DFT results

According to PET-OMat-S+D3(BJ) (machine-learned potential), monoclinic B2Al2PAs3 (#8) has a G_VRH of 63.64 GPa, a Young's modulus (Voigt–Reuss–Hill average) of 154.6 GPa, a Poisson's ratio (Hill) of 0.215, an empirically predicted hardness HV of 9.609 GPa, a vL (polycrystal) of 6.678 km/s and a polycrystalline transverse sound velocity of 4.024 km/s.
At the r²SCAN level, orthorhombic NaLa(CO3)2 (#26) (T/K = 300) shows a CV/V of 2.24 MJ/(m³ K).
According to r²SCAN, tetragonal BaMgAu2Sn (#119) has a real part of the dielectric function at 633 nm of -7.3 and an ε″(633 nm) of 19.
According to r²SCAN, monoclinic ScZr5N6 (#12) has a Sc 3d projected DOS at the Fermi level (states/eV per Sc atom) of 0.26, a Zr 4d projected DOS at the Fermi level (states/eV per Zr atom) of 0.48 and a N 2p projected DOS at the Fermi level (states/eV per N atom) of 0.094.
At the r2SCAN+SOC level, CB electrons in orthorhombic Ca2MgBi2 (#36) (remark: The undoped crystal's own electrons and holes change the coefficient by 10 μV/K or more up to 10¹⁸ per cm³ at 300 K, up to 10¹⁹ at 600 K and up to 10¹⁹ at 900 K, and the second set's often at heavier doping and lower temperature too. Those values hang on the gap, and on giving electrons and holes the same relaxation time. r2SCAN usually makes a gap too narrow. HSE06 gives these bands a gap of 0.20 eV) shows a Seebeck coefficient at 300 K and a carrier concentration of 1e+18 cm⁻³ of -314 uV/K, a Seebeck coefficient at 300 K and a carrier concentration of 1e+19 cm⁻³ of -201 uV/K and a Seebeck coefficient at 300 K and a carrier concentration of 1e+20 cm⁻³ of -63 uV/K.
At the r2SCAN+rVV10 level, chalcopyrite CdGeAs2 shows a mean αL (1000 K) of 6.7 ppm/°C and a mean αL (1300 K) of 6.8 ppm/°C.
At the r²SCAN level, tetragonal LiGd (#129) shows a largest atom-resolved magnetic moment of 7.53 μ_B, a μ_0M_s of 0.00 T, an abs(P(EF)) of 0.00 % and an E(lowest non-FM order) − E(FM) of -11 meV per magnetic atom.
According to r²SCAN, Ag16FeAl7B8O32 (I-4) has a ΔEf of -1.8 eV atom⁻¹.
According to r2SCAN+rVV10, the trigonal HfS2(0001)/tetragonal HgCdTe2(100) [zincblende (110)] interface has a work of separation per unit area of 0.20 J/m^2, a shortest interfacial contact distance of 3.54 Å and an interface dipole barrier of 0.18 eV.
According to HSE06+SOC, electrons in Sb2O3 (Pccn) has a Seebeck coefficient at 900 K and a carrier concentration of 1e+18 cm⁻³ of -619 uV/K, a Seebeck coefficient at 900 K and a carrier concentration of 1e+19 cm⁻³ of -422 uV/K, a Seebeck coefficient at 900 K and a carrier concentration of 1e+20 cm⁻³ of -234 uV/K and a Seebeck coefficient at 900 K and a carrier concentration of 1e+21 cm⁻³ of -94 uV/K.
According to r2SCAN+rVV10, monoclinic K2MnZr2Te6 (#12) has an occupation n_3p per K atom of 6.0, an occupied K 3p band centre relative to the VBM of -14.43 eV, an occupation n_3d per Mn atom of 5.4, an occupied Mn 3d band centre relative to the VBM of -3.21 eV, an occupation n_4d per Zr atom of 2.7 and an occupation n_5s per Te atom of 1.8.
At the r²SCAN level, cubic K4CaNp3O12 (#229) shows a phonon cutoff frequency of 792 cm⁻¹, a mean phonon frequency of 266 cm⁻¹, a Debye temperature from the mean phonon frequency of 510 K, a max. phononic bandgap width of 0 cm⁻¹, an E_ZPE of 49.4 meV/atom and a constant-volume specific heat capacity at 298 K of 0.385 J/g·K.